Within HSE06, N at the O position in non-crystalline Hf16.67O66.67Si16.67 (mean of the individual site values) (remark: this method missed its lab check; a learned potential made the glass; often inside a band) is found to have a vertical transition level (0 → +1) relative to the valence band maximum of -0.14 eV and an EC − Et, vertical transition 0 → +1 of 6.07 eV.
Within HSE06, B at the Si position in non-crystalline N18.18O45.45Si36.36 (mean of the individual site values) (remark: this method missed its lab check in oxides; a learned potential made the glass; HSE06 spreads holes too much in silica; only 2 of 6 sites gave a value) is found to have a vertical transition level (0 → -1) relative to the valence band maximum of 3.01 eV and an EC − Et, vertical transition 0 → -1 of 2.51 eV.
A Sn vacancy in non-crystalline O66.67Sn33.33 (mean of the individual site values) was studied in HSE06 (remark: this method missed its lab check; a learned potential made the glass; only 3 of 6 sites gave a value), where its vertical transition level (-4 → -3) relative to the valence band maximum equals 1.10 eV and its EC − Et, vertical transition -4 → -3 equals 1.29 eV.
Within HSE06, B on Si's site in amorphous ZrSiO4 (mean over sites) (remark: this method missed its lab check; a learned potential made the glass) is found to have a vertical transition level (0 → -1) relative to the valence band maximum of 3.11 eV and an EC − Et, vertical transition 0 → -1 of 2.50 eV.
Within HSE06, Te at the Al position in non-crystalline Al40O60 (mean of the individual site values) (remark: this method missed its lab check; a learned potential made the glass; only 3 of 6 sites gave a value; often inside a band) is found to have a vertical transition level (+1 → +2) relative to the valence band maximum of -0.57 eV and an EC − Et, vertical transition +1 → +2 of 6.03 eV.
S on Ga's site in amorphous Ga2O3 (mean over sites) was studied in HSE06 (remark: this method missed its lab check; a learned potential made the glass; often inside a band), where its vertical transition level (+2 → +3) relative to the valence band maximum equals -0.29 eV and its EC − Et, vertical transition +2 → +3 equals 4.04 eV.
Within HSE06, the H interstitial in non-crystalline Ge33.33O66.67 (mean of the individual site values) (remark: this method missed its lab check; a learned potential made the glass) is found to have a vertical transition level (0 → +1) relative to the valence band maximum of 1.58 eV, an EC − Et, vertical transition 0 → +1 of 3.60 eV, a vertical transition level (-1 → 0) relative to the valence band maximum of 2.20 eV and an EC − Et, vertical transition -1 → 0 of 3.04 eV.
An O vacancy in non-crystalline Hf18.18La18.18O63.64 (mean of the individual site values) was studied in HSE06 (remark: this method missed its lab check; a learned potential made the glass; only 2 of 6 sites gave a value), where its vertical transition level (0 → -1) relative to the valence band maximum equals 5.19 eV and its EC − Et, vertical transition 0 → -1 equals 0.18 eV.
Within HSE06, an O vacancy in non-crystalline O60Y40 (mean of the individual site values) (remark: this method missed its lab check; a learned potential made the glass; only 2 of 6 sites gave a value) is found to have a vertical transition level (-1 → -2) relative to the valence band maximum of 5.66 eV and an EC − Et, vertical transition -1 → -2 of -0.53 eV.
O on the N site in non-crystalline Hf18.18N18.18O45.45Si18.18 (mean of the individual site values) was studied in HSE06 (remark: this method missed its lab check in oxides; a learned potential made the glass; only 3 of 6 sites gave a value), where its vertical transition level (0 → +1) relative to the valence band maximum equals 2.50 eV and its EC − Et, vertical transition 0 → +1 equals 1.90 eV.
Within HSE06, Ni at the Si position in non-crystalline N40O20Si40 (mean of the individual site values) (remark: this method missed its lab check in oxides; a learned potential made the glass) is found to have a vertical transition level (-2 → -1) relative to the valence band maximum of 1.47 eV and an EC − Et, vertical transition -2 → -1 of 3.31 eV.
Within HSE06, Ru on In's site in amorphous In2O3 (mean over sites) (remark: this method missed its lab check; a learned potential made the glass; often inside a band) is found to have a vertical transition level (+2 → +3) relative to the valence band maximum of -0.45 eV, an EC − Et, vertical transition +2 → +3 of 2.55 eV, a vertical transition level (+2 → +1) relative to the valence band maximum of 2.46 eV and an EC − Et, vertical transition +2 → +1 of -0.34 eV.